r2SCAN predicts that MnFe2Co [Fm-3m, #225] has a net moment of 10.79 μB/formula unit.

PW91 gives Co3Au3Sn2 [P-6m2, #187] (remark: another spin order may be lower) a net moment of 3.33 μB/formula unit.

r²SCAN+rVV10 predicts that Na2MgSnS4 [C2] has a net moment of 0.00 μB/formula unit.

vdW-DF-cx predicts that Mo3InO9 [P6mm] has a net moment of 0.41 μB/formula unit.

LDA predicts that Heusler Co2MnSi [Fm-3m, #225] has a net moment of 4.98 μB/formula unit.

r2SCAN predicts that MgPd2 [Pnma, #62] has a net moment of 0.00 μB/formula unit.

GAM predicts that Mn6Mo2W [Fmmm, #69] (remark: doubtful; another spin order may be lower) has a net moment of 15.20 μB/formula unit.

r²SCAN+rVV10 gives Pb2TiO5 [Aea2, #41] a net moment of 0.00 μB/formula unit.

r²SCAN+rVV10 predicts that C12H8MnN8 [P21, #4] has a net moment of 0.00 μB/formula unit.

HISS predicts that β1-K2UF6 (remark: other calculations of this phase find no net moment) has a net moment of 2.00 μB/formula unit.

r2SCAN predicts that InCr3Tc2Se8 [R-3m, #166] has a net moment of 0.00 μB/formula unit.

PBE predicts that TaWSe2S2 [P-6m2, #187] has a net moment of 0.00 μB/formula unit.

r2SCAN predicts that LaPt3Be2 [P6/mmm, #191] has a net moment of 0.00 μB/formula unit.

r2SCAN gives TiNb3Al2C2 [P3m1] a net moment of 0.00 μB/formula unit.

r2SCAN predicts that CsSrI3 [Pm-3m, #221] has a net moment of 0.00 μB/formula unit.

rev-vdW-DF2 predicts that gamma-PdCl2 has a net moment of 0.00 μB/formula unit.

r2SCAN gives ZrTi2Pd4Sb4 [Pm, #6] a net moment of 0.00 μB/formula unit.

PBE gives CuZnMn3O8 [Cm, #8] a net moment of 0.00 μB/formula unit.

r2SCAN gives W2O5 [P-1, #2] a net moment of 0.00 μB/formula unit.

PW91 gives rutile VO2 [P42/mnm] a net moment of 0.97 μB/formula unit.

r2SCAN gives Co6Ru [C2/m] (remark: another spin order may be lower) a net moment of 12.05 μB/formula unit.

r²SCAN+rVV10 gives 2H-LaBr2 [P63/mmc, #194] a net moment of 0.00 μB/formula unit.

PBEsol predicts that La12Ni23Rh36Be [P-6m2, #187] has a net moment of 0.00 μB/formula unit.

PBEsol predicts that L10 PtFe [P4/mmm] has a net moment of 3.21 μB/formula unit.

r2SCAN predicts that CuAlSi2As4 [Pc] has a net moment of 0.00 μB/formula unit.

r²SCAN+U gives FeW2O6 [P-1, #2] a net moment of 2.00 μB/formula unit.

r²SCAN+rVV10 gives full-Heusler Ru2TiSi a net moment of 0.00 μB/formula unit.

r²SCAN+rVV10 predicts that CaBiO3 [P21/c] has a net moment of 0.00 μB/formula unit.

r²SCAN+rVV10 predicts that CsZr3N4 [P63/mmc, #194] has a net moment of 0.00 μB/formula unit.

r²SCAN+D3(BJ)-ATM gives VNbO4 [I41/a, #88] a net moment of 2.00 μB/formula unit.

r2SCAN predicts that Gd2MgTl [Fm-3m, #225] has a net moment of 0.00 μB/formula unit.

r2SCAN predicts that Ce2MgNi2 [P4/mbm] (remark: the magnetic order is undecided) has a net moment of 1.15 μB/formula unit.